Simulation summary

* cubic iridium gallium germanide (IrGaGe) (#216): r²SCAN hull distance 115 meV/atom, E_coh per atom 4.91 eV per atom, total DOS at the Fermi energy 0.55 per eV per atom, γ_band 3.93 mJ/(mol K²), D_calc 10.83 g/cm^3, DFT+SOC formation energy -0.292 eV per atom